DFT results

1. Li6I5Br (No. 12): r²SCAN+SOC r2SCAN E_g w/ SOC 4.61 eV
2. NaCuCdSe2 (P2/c): r²SCAN+SOC r2SCAN E_g w/ SOC 1.91 eV